Simulation summary

Re3Ba5O15Br (P63cm, hexagonal)
functional: r²SCAN
mean net atomic charge of Ba from Bader analysis: 1.67 e
mean net atomic charge of Re from Bader analysis: 2.97 e
mean net atomic charge of O from Bader analysis: -1.10 e
mean net atomic charge of Br from Bader analysis: -0.79 e

Co2Er3Ge4 (C2/m, monoclinic)
functional: r²SCAN
mean net atomic charge of Er from Bader analysis: 1.54 e
mean net atomic charge of Co from Bader analysis: -0.38 e
mean net atomic charge of Ge from Bader analysis: -0.96 e

Pd5Sr2Ge4 (Cmce, orthorhombic)
functional: r²SCAN
mean net atomic charge of Sr from Bader analysis: 1.44 e
mean net atomic charge of Pd from Bader analysis: -0.58 e
mean net atomic charge of Ge from Bader analysis: 0.00 e

CrHgSeO6 (C2, monoclinic)
functional: r²SCAN
mean net atomic charge of Hg from Bader analysis: 1.28 e
mean net atomic charge of Cr from Bader analysis: 2.06 e
mean net atomic charge of Se from Bader analysis: 2.85 e
mean net atomic charge of O from Bader analysis: -1.03 e

PdNi3La2Sb4 (P-4m2, tetragonal)
functional: r²SCAN
mean net atomic charge of La from Bader analysis: 1.56 e
mean net atomic charge of Ni from Bader analysis: -0.39 e
mean net atomic charge of Pd from Bader analysis: -0.69 e
mean net atomic charge of Sb from Bader analysis: -0.32 e

Ti7Br16 (P21/c, monoclinic)
functional: r²SCAN+U+rVV10
mean net atomic charge of Ti from Bader analysis: 1.56 e
mean net atomic charge of Br from Bader analysis: -0.68 e

Cd2Fr3Cl7 (I4/mmm, tetragonal)
functional: r²SCAN+rVV10
mean net atomic charge of Fr from Bader analysis: 0.88 e
mean net atomic charge of Cd from Bader analysis: 1.23 e
mean net atomic charge of Cl from Bader analysis: -0.73 e

ReNd2C2 (Pnma, orthorhombic)
functional: r²SCAN
mean net atomic charge of Nd from Bader analysis: 1.52 e
mean net atomic charge of Re from Bader analysis: 0.18 e
mean net atomic charge of C from Bader analysis: -1.61 e

CaSrGe3 (Cmcm, orthorhombic)
functional: r²SCAN
mean net atomic charge of Sr from Bader analysis: 1.39 e
mean net atomic charge of Ca from Bader analysis: 1.36 e
mean net atomic charge of Ge from Bader analysis: -0.92 e

MnNi2Pd9 (P4/mmm)
functional: r²SCAN
mean net atomic charge of Mn from Bader analysis: 0.97 e
mean net atomic charge of Ni from Bader analysis: 0.36 e
mean net atomic charge of Pd from Bader analysis: -0.19 e

L12 Ir3Ti (Pm-3m, cubic)
functional: r²SCAN
mean net atomic charge of Ti from Bader analysis: 1.64 e
mean net atomic charge of Ir from Bader analysis: -0.55 e

C19H16ClNO2 (P-1, triclinic)
functional: r²SCAN+rVV10
mean net atomic charge of C from Bader analysis: 0.16 e
mean net atomic charge of H from Bader analysis: 0.06 e
mean net atomic charge of O from Bader analysis: -1.19 e
mean net atomic charge of N from Bader analysis: -1.28 e
mean net atomic charge of Cl from Bader analysis: -0.26 e

Ba2CeZnSe5 (Cmc21)
functional: r²SCAN+rVV10
mean net atomic charge of Ba from Bader analysis: 1.45 e
mean net atomic charge of Ce from Bader analysis: 1.84 e
mean net atomic charge of Zn from Bader analysis: 0.75 e
mean net atomic charge of Se from Bader analysis: -1.10 e

GaSrF5 (P212121, orthorhombic)
functional: r²SCAN
mean net atomic charge of Sr from Bader analysis: 1.77 e
mean net atomic charge of Ga from Bader analysis: 2.19 e
mean net atomic charge of F from Bader analysis: -0.79 e

Rb2CsHTe (P4/mmm, tetragonal)
functional: r²SCAN+rVV10
mean net atomic charge of Cs from Bader analysis: 0.71 e
mean net atomic charge of Rb from Bader analysis: 0.77 e
mean net atomic charge of H from Bader analysis: -0.75 e
mean net atomic charge of Te from Bader analysis: -1.50 e

PtPd4Ba (Cmmm, orthorhombic)
functional: r²SCAN
mean net atomic charge of Ba from Bader analysis: 1.32 e
mean net atomic charge of Pd from Bader analysis: -0.21 e
mean net atomic charge of Pt from Bader analysis: -0.50 e

Hf2VGe2 (P4/mbm)
functional: r²SCAN
mean net atomic charge of Hf from Bader analysis: 1.35 e
mean net atomic charge of V from Bader analysis: 0.54 e
mean net atomic charge of Ge from Bader analysis: -1.62 e

Hg2Ge2AsP3 (C2)
functional: r²SCAN
mean net atomic charge of Hg from Bader analysis: 0.21 e
mean net atomic charge of Ge from Bader analysis: 0.71 e
mean net atomic charge of As from Bader analysis: -0.35 e
mean net atomic charge of P from Bader analysis: -0.50 e

TiCoNaSe3 (P21/m, monoclinic)
functional: r²SCAN
mean net atomic charge of Na from Bader analysis: 0.87 e
mean net atomic charge of Co from Bader analysis: 0.44 e
mean net atomic charge of Ti from Bader analysis: 1.69 e
mean net atomic charge of Se from Bader analysis: -1.00 e

Pu2PdCsS4 (Cmcm, orthorhombic)
functional: r²SCAN
mean net atomic charge of Cs from Bader analysis: 0.79 e
mean net atomic charge of Pd from Bader analysis: 0.07 e
mean net atomic charge of Pu from Bader analysis: 1.81 e
mean net atomic charge of S from Bader analysis: -1.12 e

W5Si3 (I4/mcm)
functional: r²SCAN
mean net atomic charge of W from Bader analysis: 0.30 e
mean net atomic charge of Si from Bader analysis: -0.50 e

GaSO5H (C2/c, monoclinic)
functional: r²SCAN
mean net atomic charge of Ga from Bader analysis: 2.14 e
mean net atomic charge of H from Bader analysis: 0.63 e
mean net atomic charge of S from Bader analysis: 4.14 e
mean net atomic charge of O from Bader analysis: -1.38 e

PuS2Cl2 (C2/m, monoclinic)
functional: r²SCAN+rVV10
mean net atomic charge of Pu from Bader analysis: 2.05 e
mean net atomic charge of S from Bader analysis: -0.38 e
mean net atomic charge of Cl from Bader analysis: -0.64 e

RbSn2(PO4)3 (R-3)
functional: r²SCAN
mean net atomic charge of Rb from Bader analysis: 0.90 e
mean net atomic charge of Sn from Bader analysis: 2.77 e
mean net atomic charge of P from Bader analysis: 3.91 e
mean net atomic charge of O from Bader analysis: -1.51 e

CuSr2Ge (P21/m, monoclinic)
functional: r²SCAN
mean net atomic charge of Sr from Bader analysis: 1.28 e
mean net atomic charge of Cu from Bader analysis: -0.95 e
mean net atomic charge of Ge from Bader analysis: -1.60 e

Pd2ScSi (Cmcm, orthorhombic)
functional: r²SCAN
mean net atomic charge of Sc from Bader analysis: 1.65 e
mean net atomic charge of Pd from Bader analysis: -0.94 e
mean net atomic charge of Si from Bader analysis: 0.23 e

Mo2Nb4Ti3 (C2/m, monoclinic)
functional: r²SCAN
mean net atomic charge of Ti from Bader analysis: 0.96 e
mean net atomic charge of Nb from Bader analysis: -0.24 e
mean net atomic charge of Mo from Bader analysis: -0.96 e

ZnSe (Fm-3m)
functional: r²SCAN
mean net atomic charge of Zn from Bader analysis: 0.91 e
mean net atomic charge of Se from Bader analysis: -0.91 e

Pd8Bi2Se (Immm)
functional: r²SCAN
mean net atomic charge of Pd from Bader analysis: -0.14 e
mean net atomic charge of Bi from Bader analysis: 0.60 e
mean net atomic charge of Se from Bader analysis: -0.09 e

Ni4ZnO6 (Cmcm, orthorhombic)
functional: r²SCAN+U
mean net atomic charge of Zn from Bader analysis: 1.39 e
mean net atomic charge of Ni from Bader analysis: 1.37 e
mean net atomic charge of O from Bader analysis: -1.15 e

Mn4O7F (P21, monoclinic)
functional: r²SCAN+U
mean net atomic charge of Mn from Bader analysis: 2.01 e
mean net atomic charge of O from Bader analysis: -1.04 e
mean net atomic charge of F from Bader analysis: -0.73 e

ZnBi2O6 (P42/mnm, tetragonal)
functional: r²SCAN
mean net atomic charge of Bi from Bader analysis: 2.63 e
mean net atomic charge of Zn from Bader analysis: 1.45 e
mean net atomic charge of O from Bader analysis: -1.12 e